Calculated properties

tetragonal Pd4Se(100) grown on tetragonal MgAs4(101) by r2SCAN+rVV10 (remark: this method failed a lab check: work of separation) -> work of separation 2.51 J/m²
I4/mcm CuAl2(211) on F-43m CdTe(110) by r2SCAN+rVV10 (remark: this method failed a lab check: work of separation) -> work of separation 0.79 J/m²
F-43m BP(110) on Fm-3m BaSe(100) by r2SCAN+rVV10 -> work of separation 0.622 J/m², shortest distance across 2.22 Å, interface dipole 2.48 eV
Pm-3m ScPt(110) on P21/m V2O5(001) by r2SCAN+rVV10 (remark: this method failed a lab check: work of separation) -> work of separation 2.58 J/m²